First-principles data

V$_2$MgO$_2$F$_6$ (P1) (temp. 300 K) was studied in r2SCAN+U, where its lattice thermal conductivity equals 3.4 W/(m K), its isotopically pure lattice thermal conductivity equals 3.4 W/(m K), its lattice thermal conductivity in 100 nm grains equals 2.7 W/(m K), its lattice thermal diffusivity equals 1.4 mm²/s, its isochoric heat capacity equals 2.40 MJ/(m³ K) and its heat capacity weighted anharmonic linewidth percent of frequency equals 2.9.
Within PBEsol, CGe3 (P-4m2) is found to have a lowest optical phonon at the zone centre (negative if imaginary) of 95.49 cm⁻¹.